First-principles data

* monoclinic F3H3Hg2O2 [P2_1, No. 4]: r2SCAN+rVV10 volume of the unit cell (Z = 4) 468.4 Å³
* θ-NTa: DFT (PBEsol) volume of the unit cell 21.25 Å³, number of formula units Z 1
* InAlN2 [R3m]: PET-OMat-S (machine-learned potential) volume of the unit cell (hexagonal axes) 159.0 Å³, number of atoms in the cell 12, volume per atom 13.25 Å³
* Li2HfTeO6 [R3]: r2SCAN+D3 volume of the unit cell (hexagonal axes, 30 atoms) 312.9 Å³, volume per atom 10.43 Å³
* orthorhombic Au5PdZn2 [Pbam, No. 55]: DFT (r2SCAN) volume of the unit cell (16 atoms) 259.8 Å³, volume per atom 16.24 Å³
* rhombohedral Be2C4Zr3 [R-3m, No. 166]: r2SCAN+rVV10 volume of the unit cell (hexagonal axes) 297.8 Å³, number of atoms in the cell 27, volume per atom 11.03 Å³
* hexagonal GaInSSe [P-6m2, No. 187]: PBE+D3(BJ) volume of the unit cell 202.5 Å³, number of formula units Z 2
* monoclinic Ge4Mg3O12Zn [C2, No. 5]: DFT (PBEsol) volume of the unit cell 438.7 Å³, number of atoms in the cell 40
* tetragonal AlCuMg2S4 [I-42m, No. 121]: DFT (PBEsol) volume of the unit cell (16 atoms) 323.3 Å³
* Sc2AgGa [P4/mmm]: SG4 volume of the unit cell 75.98 Å³, number of formula units Z 1, volume per atom 19.00 Å³
* tetragonal As2MgNi2 [I4/mmm, No. 139]: r2SCAN+rVV10 volume of the unit cell (Z = 2) 151.9 Å³
* tetragonal Cu2HfZn [P4/mmm, No. 123]: HSEsol+SOC volume of the unit cell (Z = 1) 59.76 Å³
* monoclinic Ag2Cr2S6Si [C2/m, No. 12]: DFT (PBEsol) (remark: not the ground state) volume of the unit cell 428.8 Å³, number of formula units Z 2, volume per atom 19.49 Å³
* hexagonal Al72La23Pt [P-6m2, No. 187]: DFT (r2SCAN) volume of the unit cell (Z = 1) 2122 Å³
* orthorhombic MgPb2S2Se [Immm, No. 71]: r2SCAN+rVV10 volume of the unit cell (12 atoms) 289.3 Å³
* orthorhombic LaMn2O5 [Pbam, No. 55]: r2SCAN+U volume of the unit cell 385.3 Å³, number of atoms in the cell 32
* infinite-layer CaFeO2 [P4/mmm, No. 123]: DFT (r2SCAN) volume of the unit cell (Z = 1) 46.71 Å³
* RbGaMo2O8 [P-3]: DFT (r2SCAN) volume of the unit cell 199.9 Å³, number of atoms in the cell 12
* orthorhombic BiSbSe3: r2SCAN+D4 volume of the unit cell 565.6 Å³, number of atoms in the cell 20, volume per atom 28.28 Å³
* monoclinic BeMg2N2 [P2_1/c, No. 14]: DFT (r2SCAN) volume of the unit cell 210.8 Å³, number of atoms in the cell 20
* Ba3Ca3As4P2 [R32]: hybrid DFT (HSE06) volume of the unit cell (hexagonal axes, 36 atoms) 1104 Å³
* ScInAl2N4 [P-4m2]: PET-OMat-S+D3(BJ) (machine-learned potential) volume of the unit cell 100.5 Å³, number of formula units Z 1
* cubic In12NiSc4 [Im-3m, No. 229]: DFT (r2SCAN) volume of the unit cell (34 atoms) 753.1 Å³, volume per atom 22.15 Å³
* hexagonal GeNbRu [P-6m2, No. 187]: DFT-LDA volume of the unit cell (3 atoms) 44.27 Å³, volume per atom 14.76 Å³
* orthorhombic LiScTe2 [Pmma, No. 51]: PET-MAD-S 1.6 (machine-learned potential) volume of the unit cell (8 atoms) 210.2 Å³
* monoclinic ClFH2Rb4 [P2/m, No. 10]: r2SCAN+rVV10 volume of the unit cell (8 atoms) 219.9 Å³
* trigonal Mg3S2Se4Sn3 [P-3m1, No. 164]: PET-OMAD-S (machine-learned potential) volume of the unit cell (12 atoms) 265.8 Å³
* trigonal AcF4Na [P3, No. 143]: DFT (r2SCAN) volume of the unit cell 268.6 Å³, number of formula units Z 3
* cubic O3SrTi [Pm-3m, No. 221]: PBEsol+U volume of the unit cell 59.41 Å³, number of formula units Z 1
* cubic AlMg3Pd2 [Fd-3m, No. 227]: DFT (r2SCAN) volume of the unit cell (96 atoms) 1658 Å³
* Ti2W [P21/m]: SevenNet-0 (machine-learned potential) volume of the unit cell (6 atoms) 99.12 Å³, volume per atom 16.52 Å³
* Ir3Ru [Pm-3m]: DFT-LDA volume of the unit cell 55.01 Å³, number of formula units Z 1